Simulation summary

orthorhombic AgCu2Al (space group #59) by EAM (force field) → volume of the conventional unit cell (Z = 2) 117.8 Å³
tetragonal NaInGeS4 (space group #82) by HSE06 → volume of the conventional unit cell 378.1 Å³, number of formula units Z 2
trigonal BaMoAsO6 (space group #149) by r2SCAN → volume of the conventional unit cell (9 atoms) 130.9 Å³, volume per atom 14.54 Å³
rhombohedral KInPI (space group #160) by PBEsol → volume of the conventional unit cell (hexagonal axes, Z = 3) 360.6 Å³